Calculations on a (100) slab of BaLaCu$_2$O$_6$ (#225) with r2SCAN yield a γ$_{surf}$ of 1.2 J m-2.

Calculations on Ag$_2$AuIrS$_4$ (#55) with r2SCAN yield a magnetization M of 0.0 μB per atom.

With r2SCAN, we obtain for ZrNi$_9$Al$_2$ (#123) an average Bader volume per Zr atom of 11.8 Å³, an average Bader volume per Ni atom of 13.0 Å³ and an average Bader volume per Al atom of 5.2 Å³.

Calculations on a neutral missing oxygen atom in Y$_6$MoO$_{12}$ (#148) (Wyckoff position 18f (0.04, 0.18, 0.89), in the O-rich limit) with r2SCAN yield a ΔE$_f$ of 4.6 eV.

Calculations on NiIn$_2$ (#225) with r2SCAN yield a critical temperature T$_c$ (Coulomb pseudopotential μ* = 0.10) of 0.00 K and a critical temperature T$_c$ (Coulomb pseudopotential μ* = 0.16) of 0.00 K.

Calculations on SrNi$_3$As$_2$ (#12) with r2SCAN yield an energy width ΔE of the hyperbolic window of 0.00 eV and a mean ε2 over 800–2500 nm (interband only, no Drude term) of 33.

With PBEsol, we obtain for Heusler Co$_2$TiSn (#225) a bulk resistivity at room temperature of 36 uOhm cm.

With r2SCAN, we obtain for beta-CeS$_2$ (evaluated at temperature T = 600 K) an intragrain lattice thermal conductivity along a for a grain size of 100 nm of 1.3 W m-1 K-1, a b-axis lattice thermal conductivity of a single 100 nm grain of 1.0 W m-1 K-1 and a single-grain lattice thermal conductivity κ$_l$ (c axis, 100 nm grain) of 1.4 W m-1 K-1.